First-principles data

[r2SCAN] Ru2Si (Pnma), T = 600 K: cubic force at classical thermal amplitudes (% of harmonic) = 21, four-phonon share of heat-carrying phonon scattering in per cent = 9, percentage of lattice thermal conductivity from wave-like tunnelling = 9
[r2SCAN+rVV10] CdZnTe2 (P3m1), T = 300 K: cubic force at classical thermal amplitudes (% of harmonic) = 23, four-phonon share of heat-carrying phonon scattering in per cent = 25, percentage of lattice thermal conductivity from wave-like tunnelling = 1
[r2SCAN] Cu3VTe2S2 (Cmm2), at 300 K: cubic force at classical thermal amplitudes (% of harmonic) = 20, four-phonon share of heat-carrying phonon scattering in per cent = 13, percentage of lattice thermal conductivity from wave-like tunnelling = 1
[r2SCAN] La2Ti4O11 (C2/c), at 300 K: cubic force at classical thermal amplitudes (% of harmonic) = 14, four-phonon share of heat-carrying phonon scattering in per cent = 9, percentage of lattice thermal conductivity from wave-like tunnelling = 26
[r2SCAN] Cr2VS4 (Cm), at 300 K: cubic force at classical thermal amplitudes (% of harmonic) = 17, four-phonon share of heat-carrying phonon scattering in per cent = 3, percentage of lattice thermal conductivity from wave-like tunnelling = 1
[r2SCAN+U] MnSO4 (Pmn21), at 600 K: cubic force at classical thermal amplitudes (% of harmonic) = 19, four-phonon share of heat-carrying phonon scattering in per cent = 22, percentage of lattice thermal conductivity from wave-like tunnelling = 30
[r2SCAN+rVV10] CaMg2SbAs (P3m1), T = 300 K: cubic force at classical thermal amplitudes (% of harmonic) = 19, four-phonon share of heat-carrying phonon scattering in per cent = 5, percentage of lattice thermal conductivity from wave-like tunnelling = 2
[r2SCAN] SrAl2C2 (P-3m1), T = 300 K: cubic force at classical thermal amplitudes (% of harmonic) = 14, four-phonon share of heat-carrying phonon scattering in per cent = 4, percentage of lattice thermal conductivity from wave-like tunnelling = 0.00
[r2SCAN+U] WO2F (C2/c), T = 600 K: cubic force at classical thermal amplitudes (% of harmonic) = 22, four-phonon share of heat-carrying phonon scattering in per cent = 21, percentage of lattice thermal conductivity from wave-like tunnelling = 12
[r2SCAN+rVV10] CsHoZnSe3 (Cmcm), T = 300 K: cubic force at classical thermal amplitudes (% of harmonic) = 20, four-phonon share of heat-carrying phonon scattering in per cent = 12, percentage of lattice thermal conductivity from wave-like tunnelling = 5
[r2SCAN+rVV10] Ca4As2Te (Fd-3m), T = 600 K: cubic force at classical thermal amplitudes (% of harmonic) = 29, four-phonon share of heat-carrying phonon scattering in per cent = 10, percentage of lattice thermal conductivity from wave-like tunnelling = 15
[r2SCAN+rVV10] BaAu2SnS4 (I222), T = 300 K: cubic force at classical thermal amplitudes (% of harmonic) = 21, four-phonon share of heat-carrying phonon scattering in per cent = 13, percentage of lattice thermal conductivity from wave-like tunnelling = 7
[r2SCAN] Ba2(BO3)Br (P-3m1), T = 600 K: cubic force at classical thermal amplitudes (% of harmonic) = 21, four-phonon share of heat-carrying phonon scattering in per cent = 17, percentage of lattice thermal conductivity from wave-like tunnelling = 23
[r2SCAN] Cs2ThF6 (Immm), T = 300 K: cubic force at classical thermal amplitudes (% of harmonic) = 23, four-phonon share of heat-carrying phonon scattering in per cent = 15, percentage of lattice thermal conductivity from wave-like tunnelling = 13
[r2SCAN] Ba2InOsO6 (Fm-3m), T = 300 K: cubic force at classical thermal amplitudes (% of harmonic) = 18, four-phonon share of heat-carrying phonon scattering in per cent = 18, percentage of lattice thermal conductivity from wave-like tunnelling = 6
[r2SCAN+rVV10] BaCaCdSb2 (Cmc21), T = 300 K: cubic force at classical thermal amplitudes (% of harmonic) = 20, four-phonon share of heat-carrying phonon scattering in per cent = 8, percentage of lattice thermal conductivity from wave-like tunnelling = 5